Calculated properties

Mg2RuIn (Immm) was studied in r²SCAN, where its Ru 4d PDOS per atom integrated over occupied states equals 7.9, its DOS-weighted average of E − EF over occupied Ru 4d states equals -1.75 eV, its In 5s PDOS per atom integrated over occupied states equals 1.3, its DOS-weighted average of E − EF over occupied In 5s states equals -6.21 eV, its In 5p PDOS per atom integrated over occupied states equals 2.7 and its DOS-weighted average of E − EF over occupied In 5p states equals -3.20 eV.
Within r2SCAN+rVV10, Ca6As2PS (P21/c, no. 14) is found to have a S 3p PDOS per atom integrated over occupied states of 5.4 and a DOS-weighted average of E − EF over occupied S 3p states of -4.75 eV.
Na2HAsO4 (P21, no. 4) was studied in r²SCAN, where its H 1s PDOS per atom integrated over occupied states equals 0.4, its mean energy of the filled hydrogen 1s states measured from the valence band edge equals -6.43 eV, its As 4s PDOS per atom integrated over occupied states equals 0.5, its mean energy of the filled arsenic 4s states measured from the valence band edge equals -7.85 eV, its As 4p PDOS per atom integrated over occupied states equals 1.2 and its mean energy of the filled arsenic 4p states measured from the valence band edge equals -3.99 eV.
Within r²SCAN, La6N2Se3S (C2/m) is found to have a La 5d PDOS per atom integrated over occupied states of 1.7, a DOS-weighted average of E − EF over occupied La 5d states of -2.79 eV, a La 4f PDOS per atom integrated over occupied states of 0.2, a DOS-weighted average of E − EF over occupied La 4f states of -2.45 eV, a N 2p PDOS per atom integrated over occupied states of 4.0 and a DOS-weighted average of E − EF over occupied N 2p states of -2.81 eV.
Within r²SCAN, V3RhIr2 (P4/mmm) is found to have a V 3d PDOS per atom integrated over occupied states of 3.8, a DOS-weighted average of E − EF over occupied V 3d states of -2.20 eV, a Rh 4d PDOS per atom integrated over occupied states of 8.3, a DOS-weighted average of E − EF over occupied Rh 4d states of -3.20 eV, an Ir 5d PDOS per atom integrated over occupied states of 7.9 and a DOS-weighted average of E − EF over occupied Ir 5d states of -3.65 eV.
Within r²SCAN, BaRhB2O6 (R-3, no. 148) is found to have a Ba 5p PDOS per atom integrated over occupied states of 5.9, a mean energy of the filled barium 5p states measured from the valence band edge of -11.17 eV, a Rh 4d PDOS per atom integrated over occupied states of 6.9, a mean energy of the filled rhodium 4d states measured from the valence band edge of -3.12 eV, a B 2p PDOS per atom integrated over occupied states of 1.0 and a mean energy of the filled boron 2p states measured from the valence band edge of -5.33 eV.
the magnesium titanium oxide Mg6TiO8 (Fm-3m, no. 225) was studied in r²SCAN, where its Ti 3d PDOS per atom integrated over occupied states equals 2.0, its mean energy of the filled titanium 3d states measured from the valence band edge equals -2.98 eV, its O 2p PDOS per atom integrated over occupied states equals 5.4 and its mean energy of the filled oxygen 2p states measured from the valence band edge equals -1.90 eV.
KLiMn2Si4O12 (C2/m) was studied in r2SCAN+U, where its K 3p PDOS per atom integrated over occupied states equals 6.0, its mean energy of the filled potassium 3p states measured from the valence band edge equals -13.16 eV, its Mn 3d PDOS per atom integrated over occupied states equals 4.9, its mean energy of the filled manganese 3d states measured from the valence band edge equals -2.95 eV, its Si 3p PDOS per atom integrated over occupied states equals 0.9 and its mean energy of the filled silicon 3p states measured from the valence band edge equals -6.45 eV.
the barium palladium arsenide BaPd4As2 (Cmmm, no. 65) was studied in r²SCAN, where its Ba 5p PDOS per atom integrated over occupied states equals 6.0, its DOS-weighted average of E − EF over occupied Ba 5p states equals -13.58 eV, its Pd 4d PDOS per atom integrated over occupied states equals 9.3, its DOS-weighted average of E − EF over occupied Pd 4d states equals -2.84 eV, its As 4s PDOS per atom integrated over occupied states equals 1.7 and its DOS-weighted average of E − EF over occupied As 4s states equals -11.45 eV.
Within r2SCAN+rVV10, C12H13BF2O4 (P-1, no. 2) is found to have an O 2p PDOS per atom integrated over occupied states of 4.4, a mean energy of the filled oxygen 2p states measured from the valence band edge of -5.05 eV, a F 2p PDOS per atom integrated over occupied states of 5.5 and a mean energy of the filled fluorine 2p states measured from the valence band edge of -4.81 eV.
Within r2SCAN+rVV10, C16H15NO3 (P-1, no. 2) is found to have a N 2p PDOS per atom integrated over occupied states of 3.4 and a mean energy of the filled nitrogen 2p states measured from the valence band edge of -3.81 eV.
intermetallic YAgGa2 (Pnma, no. 62) was studied in r²SCAN, where its Ga 4p PDOS per atom integrated over occupied states equals 2.3 and its DOS-weighted average of E − EF over occupied Ga 4p states equals -3.50 eV.
Within r²SCAN, the lanthanum nickel germanide La4Ni3Ge12 (Pmm2, no. 25) is found to have a La 5d PDOS per atom integrated over occupied states of 2.3, a DOS-weighted average of E − EF over occupied La 5d states of -2.67 eV, a La 4f PDOS per atom integrated over occupied states of 0.2, a DOS-weighted average of E − EF over occupied La 4f states of -1.82 eV, a Ni 3d PDOS per atom integrated over occupied states of 8.9 and a DOS-weighted average of E − EF over occupied Ni 3d states of -2.19 eV.
RbSb (P212121) was studied in r2SCAN+rVV10, where its Rb 4p PDOS per atom integrated over occupied states equals 6.0, its mean energy of the filled rubidium 4p states measured from the valence band edge equals -12.15 eV, its Sb 5s PDOS per atom integrated over occupied states equals 1.7, its mean energy of the filled antimony 5s states measured from the valence band edge equals -8.67 eV, its Sb 5p PDOS per atom integrated over occupied states equals 3.9 and its mean energy of the filled antimony 5p states measured from the valence band edge equals -1.82 eV.
Within r²SCAN, the palladium tin selenide Pd7SnSe2 (I4/mmm, no. 139) is found to have a Se 4p PDOS per atom integrated over occupied states of 4.3 and a DOS-weighted average of E − EF over occupied Se 4p states of -5.44 eV.
KGaC2O6 (R-3, no. 148) was studied in r²SCAN, where its C 2p PDOS per atom integrated over occupied states equals 1.4, its mean energy of the filled carbon 2p states measured from the valence band edge equals -5.90 eV, its O 2p PDOS per atom integrated over occupied states equals 4.8 and its mean energy of the filled oxygen 2p states measured from the valence band edge equals -3.04 eV.
Within r²SCAN, CaCuScTe2S (Cmcm) is found to have a Te 5p PDOS per atom integrated over occupied states of 4.9, a mean energy of the filled tellurium 5p states measured from the valence band edge of -2.76 eV, a S 3p PDOS per atom integrated over occupied states of 5.1 and a mean energy of the filled sulfur 3p states measured from the valence band edge of -4.09 eV.
Within r²SCAN, LaMn2C2 (I4/mmm) is found to have a La 5d PDOS per atom integrated over occupied states of 2.1, a La 4f PDOS per atom integrated over occupied states of 0.2, a DOS-weighted average of E − EF over occupied La 4f states of -2.01 eV, a Mn 3d PDOS per atom integrated over occupied states of 5.7, a DOS-weighted average of E − EF over occupied Mn 3d states of -2.70 eV and a C 2p PDOS per atom integrated over occupied states of 3.3.
SrCu4Sn2 (I4/mcm) was studied in r²SCAN, where its Cu 3d PDOS per atom integrated over occupied states equals 9.8, its DOS-weighted average of E − EF over occupied Cu 3d states equals -3.24 eV, its Sn 5s PDOS per atom integrated over occupied states equals 1.6, its DOS-weighted average of E − EF over occupied Sn 5s states equals -7.91 eV, its Sn 5p PDOS per atom integrated over occupied states equals 3.6 and its DOS-weighted average of E − EF over occupied Sn 5p states equals -3.06 eV.
Within r²SCAN, intermetallic Zr4In5Al2 (P2/m, no. 10) is found to have an Al 3p PDOS per atom integrated over occupied states of 2.2 and a DOS-weighted average of E − EF over occupied Al 3p states of -3.39 eV.
the nickel palladium silicide Ni12Pd2Si7 (P-6, no. 174) was studied in r²SCAN, where its Ni 3d PDOS per atom integrated over occupied states equals 8.9, its DOS-weighted average of E − EF over occupied Ni 3d states equals -2.25 eV, its Pd 4d PDOS per atom integrated over occupied states equals 9.3, its DOS-weighted average of E − EF over occupied Pd 4d states equals -3.70 eV, its Si 3p PDOS per atom integrated over occupied states equals 3.0 and its DOS-weighted average of E − EF over occupied Si 3p states equals -4.86 eV.
the barium strontium protactinium oxide Ba4SrPa3O12 (Im-3m, no. 229) was studied in r²SCAN, where its Ba 5p PDOS per atom integrated over occupied states equals 5.9, its DOS-weighted average of E − EF over occupied Ba 5p states equals -15.77 eV, its Pa 6d PDOS per atom integrated over occupied states equals 1.7, its DOS-weighted average of E − EF over occupied Pa 6d states equals -6.58 eV, its Pa 5f PDOS per atom integrated over occupied states equals 1.8 and its DOS-weighted average of E − EF over occupied Pa 5f states equals -4.27 eV.
Within r2SCAN+rVV10, the nickel platinum selenide NiPt5Se12 (C2/m, no. 12) is found to have a Ni 3d PDOS per atom integrated over occupied states of 8.6, a DOS-weighted average of E − EF over occupied Ni 3d states of -3.09 eV, a Pt 5d PDOS per atom integrated over occupied states of 8.4, a DOS-weighted average of E − EF over occupied Pt 5d states of -4.48 eV, a Se 4p PDOS per atom integrated over occupied states of 4.3 and a DOS-weighted average of E − EF over occupied Se 4p states of -3.86 eV.
Within r2SCAN+rVV10, C11H15BO3 (P-1, no. 2) is found to have a C 2p PDOS per atom integrated over occupied states of 2.9, a mean energy of the filled carbon 2p states measured from the valence band edge of -4.45 eV, a H 1s PDOS per atom integrated over occupied states of 0.7, a mean energy of the filled hydrogen 1s states measured from the valence band edge of -5.33 eV, a B 2p PDOS per atom integrated over occupied states of 1.3 and a mean energy of the filled boron 2p states measured from the valence band edge of -5.11 eV.
Within r2SCAN+rVV10, the potassium manganese phosphide KMnP (P4/nmm, no. 129) is found to have a K 3p PDOS per atom integrated over occupied states of 6.0, a mean energy of the filled potassium 3p states measured from the valence band edge of -14.96 eV, a Mn 3d PDOS per atom integrated over occupied states of 5.5, a mean energy of the filled manganese 3d states measured from the valence band edge of -2.88 eV, a P 3p PDOS per atom integrated over occupied states of 4.6 and a mean energy of the filled phosphorus 3p states measured from the valence band edge of -2.55 eV.
Within r²SCAN, the cobalt rhodium silicide Co2RhSi2 (P4/mbm, no. 127) is found to have a Co 3d PDOS per atom integrated over occupied states of 8.0, a DOS-weighted average of E − EF over occupied Co 3d states of -2.15 eV, a Rh 4d PDOS per atom integrated over occupied states of 8.4, a DOS-weighted average of E − EF over occupied Rh 4d states of -2.86 eV, a Si 3p PDOS per atom integrated over occupied states of 2.9 and a DOS-weighted average of E − EF over occupied Si 3p states of -5.10 eV.
Within r²SCAN, AcPO4 (P21/c, no. 14) is found to have an Ac 6d PDOS per atom integrated over occupied states of 1.0, a mean energy of the filled actinium 6d states measured from the valence band edge of -3.09 eV, an Ac 5f PDOS per atom integrated over occupied states of 0.4, a mean energy of the filled actinium 5f states measured from the valence band edge of -2.48 eV, a P 3p PDOS per atom integrated over occupied states of 1.0 and a mean energy of the filled phosphorus 3p states measured from the valence band edge of -4.70 eV.
Within r²SCAN, intermetallic Ti6V2Mo (P-1, no. 2) is found to have a Ti 3d PDOS per atom integrated over occupied states of 2.9, a DOS-weighted average of E − EF over occupied Ti 3d states of -1.29 eV, a V 3d PDOS per atom integrated over occupied states of 3.9, a DOS-weighted average of E − EF over occupied V 3d states of -1.35 eV, a Mo 4d PDOS per atom integrated over occupied states of 5.5 and a DOS-weighted average of E − EF over occupied Mo 4d states of -1.81 eV.
Within r2SCAN+rVV10, SrCa2Cl6 (P-31m) is found to have a Cl 3p PDOS per atom integrated over occupied states of 5.8 and a mean energy of the filled chlorine 3p states measured from the valence band edge of -1.09 eV.
Within r²SCAN, Pb2MgWO6 (Pnma) is found to have a Pb 6s PDOS per atom integrated over occupied states of 1.9, a mean energy of the filled lead 6s states measured from the valence band edge of -5.59 eV, a Pb 6p PDOS per atom integrated over occupied states of 0.9, a mean energy of the filled lead 6p states measured from the valence band edge of -3.21 eV, a W 5d PDOS per atom integrated over occupied states of 3.0 and a mean energy of the filled tungsten 5d states measured from the valence band edge of -4.75 eV.
Within r2SCAN+rVV10, the potassium cadmium plutonium sulfide K2CdPuS4 (P2/m, no. 10) is found to have a K 3p PDOS per atom integrated over occupied states of 6.0, a mean energy of the filled potassium 3p states measured from the valence band edge of -13.27 eV, a Cd 4d PDOS per atom integrated over occupied states of 10, a mean energy of the filled cadmium 4d states measured from the valence band edge of -7.65 eV, a Pu 6d PDOS per atom integrated over occupied states of 2.4 and a Pu 5f PDOS per atom integrated over occupied states of 5.0.
Within r2SCAN+rVV10, HgC4N2H4Cl2 (Imma, no. 74) is found to have a Hg 5d PDOS per atom integrated over occupied states of 10, a mean energy of the filled mercury 5d states measured from the valence band edge of -5.15 eV, a C 2p PDOS per atom integrated over occupied states of 2.7, a mean energy of the filled carbon 2p states measured from the valence band edge of -5.39 eV, a N 2p PDOS per atom integrated over occupied states of 3.0 and a mean energy of the filled nitrogen 2p states measured from the valence band edge of -4.60 eV.